Calculations on CsRbCdCa2O4 [Cm, No. 8] with DFT-PBEsol (remark: doubtful) yield a harmonic mean of the directional hole effective masses of 2.222 m0.
Calculations on Sr2AgAu3Sn4 [P-4m2, No. 115] with DFT-r2SCAN yield a N(E_F) of 0.35 per eV per atom.
Calculations on Ba2AsBr [R-3m, No. 166] with r2SCAN+rVV10 yield a first-neighbor distance r(Ba–As) of 3.24 Å and a first-neighbor distance r(Ba–Br) of 3.50 Å.
Calculations on TbPt2In [P63/mmc, No. 194] with DFT-r2SCAN yield an elastic shear modulus of 41.4 GPa, an elastic modulus (E) of 113 GPa, a Poisson's ratio (μ) of 0.36, a mass density of 13.6 g cm⁻³, a modulus of hydrostatic compression of 135 GPa and an elastic anisotropy index Aᵁ of 0.21.